Task: estimate the r2SCAN meta-GGA result for Al4Mg4La5 [I4/m].
Answer: La 5d electron count per atom (filled states) 2.3, La 5d-band center vs. E_F (occupied states) -1.30 eV, La 4f electron count per atom (filled states) 0.1, La 4f-band center vs. E_F (occupied states) -0.84 eV, Al 3p electron count per atom (filled states) 2.7 and Al 3p-band center vs. E_F (occupied states) -1.41 eV

Q: What does r2SCAN+rVV10 give for Cm6IrCl11 [C2/m]?
A: The d_NN(Cm–Ir) is 2.54 Å and the d_NN(Cm–Cl) is 2.78 Å.

Q: What does r2SCAN+rVV10 give for C12H12N2O2 [P21/c]?
A: The Bader partial charge averaged over C sites is 0.26 e, the Bader partial charge averaged over H sites is 0.16 e, the Bader partial charge averaged over O sites is -1.18 e and the Bader partial charge averaged over N sites is -1.33 e.

Task: estimate the r2SCAN+rVV10 result for BiLaBa3S6 [R-3c] (at T = 300 K).
Answer: heat-carrier mean free path (median) 22 nm, median velocity of the phonons responsible for heat conduction 2.1 km/s and median phonon lifetime (heat-carrying modes) 9.9 ps

Task: estimate the r2SCAN meta-GGA result for Bi2Ir [P21/c].
Answer: formation energy from the elements -0.1 eV/atom

Q: What does r2SCAN meta-GGA give for RuPrSi2 [P21/m]?
A: The shear modulus is 66.1 GPa, the elastic modulus (E) is 170 GPa, the Poisson's ratio (μ) is 0.28, the crystal density is 6.61 g/cm^3, the B is 130 GPa and the elastic anisotropy (universal index) is 0.71.

Q: What does r2SCAN meta-GGA give for In2SrO4 [Ama2] ((001) in-plane biaxial strain of +1.5%)?
A: The unit-cell edge length a is 9.082 Å, the cell parameter along the b axis is 9.527 Å, the length of lattice vector c is 5.829 Å, the crystal density is 5.021 g/cm^3, the mean distance to the closest neighbouring atom is 2.103 Å and the shortest In nearest-neighbour distance is 2.034 Å.

Task: estimate the r2SCAN with spin–orbit coupling result for electrons in Cu2GaAlTe4 [I-4] (remark: The undoped crystal's own electrons and holes change the coefficient by 10 μV/K or more up to 10¹⁸ per cm³ at 900 K, and the second set's often at heavier doping and lower temperature too. Those values hang on the gap, and on giving electrons and holes the same relaxation time. r2SCAN usually makes a gap too narrow. HSE06 gives these bands a gap of 1.39 eV).
Answer: Seebeck coefficient at 600 K and a carrier concentration of 1e+18 cm⁻³ -509 μV K⁻¹, Seebeck coefficient at 600 K and a carrier concentration of 1e+19 cm⁻³ -316 μV K⁻¹, Seebeck coefficient at 600 K and a carrier concentration of 1e+20 cm⁻³ -158 μV K⁻¹ and Seebeck coefficient at 600 K and a carrier concentration of 1e+21 cm⁻³ -67 μV K⁻¹

Q: What does r2SCAN meta-GGA give for PtPd2Mg4 [R-3m]?
A: The avg. Bader vol. (Mg) is 6.5 Å3, the avg. Bader vol. (Pd) is 34.3 Å3 and the avg. Bader vol. (Pt) is 28.6 Å3.

Q: What does r2SCAN+rVV10 and r2SCAN give for MoSbOF9 [P21/c]?
A: The frequency of the strongest IR mode is 572 cm⁻¹, the band strength A of the most intense IR absorption is 294 km/mol, the total IR intensity is 2720 km/mol and the highest infrared-active longitudinal optical mode frequency is 1097 cm⁻¹.

Task: estimate the DFT (PBEsol) result for the ZnIr5NiLi3(1 0 1) surface [Cm] (spin polarisation off).
Answer: γ_surf 2.0 J/m²

Q: What does DFT (PBEsol) give for ZrRhCo4 [F-43m]?
A: The theoretical VBM–CBM gap is 0.0 eV.

Task: estimate the r2SCAN with HSE06 band edges result for P on Si's site in ZrSiO4 [I41/amd].
Answer: (+/0) CTL above the VBM 5.46 eV and donor ionization energy (+/0) 0.98 eV

Task: estimate the HSE06 hybrid DFT result for holes in Pr2O2Te [I4/mmm].
Answer: Seebeck coefficient at 600 K and a carrier concentration of 1e+18 cm⁻³ 708 μV K⁻¹, Seebeck coefficient at 600 K and a carrier concentration of 1e+19 cm⁻³ 510 μV K⁻¹, Seebeck coefficient at 600 K and a carrier concentration of 1e+20 cm⁻³ 314 μV K⁻¹ and Seebeck coefficient at 600 K and a carrier concentration of 1e+21 cm⁻³ 131 μV K⁻¹

Task: estimate the r2SCAN meta-GGA result for TaMg2LaN4 [Pmn21] (at T = 600 K).
Answer: lattice thermal conductivity κ_L 4.2 W/mK, phonon thermal conductivity of the isotopically pure crystal 4.2 W/mK, κ_lat (grain size 100 nm) 2.8 W/mK, phonon thermal diffusivity 1.6 mm²/s, isochoric heat capacity Cv 2.55 MJ/(m³ K) and specific-heat-weighted anharmonic phonon linewidth in percent of frequency 2.6

Task: estimate the r2SCAN meta-GGA result for Ca3Au4Zn4 [Immm].
Answer: ω_p 4.90 eV, RMS Fermi velocity 6.90 ×10⁵ m/s, electrical resistivity times electron MFP 14.9 ×10⁻¹⁶ Ω m², minimum plasma energy ħω_p 4.51 eV, Drude plasma energy (maximum over directions) 5.44 eV and figure of merit ρλ along the optimal transport axis 11.9 ×10⁻¹⁶ Ω m²

Q: What does r2SCAN+rVV10 give for a-Ta2O5-WO3 (molar ratio 73.9:26.1) (remark: a learned potential made the glass)?
A: The harmonic vibrational heat capacity per unit mass at 500 K is 0.351 J g⁻¹ K⁻¹ and the harmonic vibrational heat capacity per unit mass at 600 K is 0.364 J g⁻¹ K⁻¹.

Q: What does r2SCAN meta-GGA give for GaNi2Ti2Sb [I-42d]?
A: The principal component of the electric field gradient at the titanium site is 1.22 ×10²¹ V/m², the (V_xx − V_yy)/V_zz at the Ti site is 0.89, the magnitude of C_Q(Ti) is 7.28 MHz, the highest nuclear quadrupole resonance frequency of titanium is 1.43 MHz, the principal component of the electric field gradient at the nickel site is 2.87 ×10²¹ V/m² and the (V_xx − V_yy)/V_zz at the Ni site is 0.94.

Q: What does r2SCAN meta-GGA give for NiMn2CoFe2 [P4mm]?
A: The frequency of the lowest Γ-point optical mode (negative values denote imaginary frequencies) is 114.9 cm⁻¹.

Task: estimate the r2SCAN meta-GGA result for BaTaP2O8 [C2/m].
Answer: mean atomic spin moment of tantalum including its induced spin density 1 μ_B

Q: What does DFT (PBEsol) give for VBiCl6 [R-3] (uniaxial [0001] strain of -1%)?
A: The net magnetic moment μ is 0.2 Bohr magnetons per atom.

Task: estimate the r2SCAN meta-GGA result for ZnAg2SiTe4 [I-4].
Answer: r2SCAN band gap without spin-orbit coupling 1.12 eV

Q: What does r2SCAN meta-GGA give for RhGdSi [Pnma]?
A: The Gd 5d electron count per atom (filled states) is 2.2, the Gd 5d-band center vs. E_F (occupied states) is -2.64 eV, the Gd 4f electron count per atom (filled states) is 7.0, the Gd 4f-band center vs. E_F (occupied states) is -4.98 eV, the Rh 4d electron count per atom (filled states) is 8.3 and the Rh 4d-band center vs. E_F (occupied states) is -2.94 eV.

Q: What does DFT (PBEsol) give for Co4Ir2MoNb [Amm2]?
A: The net magnetic moment μ is 0.1 Bohr magnetons per atom.